Computed values

PBE+D3(BJ) run on Hg3AsSe4I (#186) finished: conventional cell volume (18 atoms) = 514.9 Å³
PBEsol run on SnGeSi2Se8 (#47) finished: conventional cell volume = 277.8 Å³, number of formula units Z = 1, volume per atom = 23.15 Å³
PBE run on elpasolite K2NaCrF6 finished: conventional cell volume = 593.1 Å³, number of formula units Z = 4
LDA run on ZrTe4 (#124) finished: conventional cell volume (Z = 2) = 292.9 Å³
PBEsol run on YRh4CuGa2 (#123) finished: conventional cell volume (8 atoms) = 115.6 Å³, volume per atom = 14.45 Å³
HSEsol+SOC run on Nb3VC2Si2 (#6) finished: conventional cell volume (8 atoms) = 103.5 Å³
SevenNet-l3i5+D3(BJ) (machine-learned potential) run on HfSnSi2O8 (#119) finished: conventional cell volume (Z = 2) = 259.8 Å³
PET-OMat-S (machine-learned potential) run on Fe10CoPd (#12) finished: conventional cell volume (Z = 2) = 288.4 Å³, volume per atom = 12.02 Å³
HSE06 run on ordered Pd2Ge0.5Si0.5 (#123) finished: conventional cell volume = 94.91 Å³, number of atoms in the cell = 6, volume per atom = 15.82 Å³
PBEsol run on antifluorite dimagnesium carbide finished: conventional cell volume = 159.6 Å³, number of atoms in the cell = 12
PET-OMat-S (machine-learned potential) run on MnMoFe2As4 (#6) finished: conventional cell volume (8 atoms) = 118.5 Å³, volume per atom = 14.82 Å³
r2SCAN run on Hf3Si2 (P4/mbm) finished: conventional cell volume = 178.9 Å³, number of atoms in the cell = 10